1. YNi2Ge2 (I4/mmm, No. 139): r²SCAN ρa(300 K) 29 uOhm cm, resistivity ρc at T = 300 K 15 uOhm cm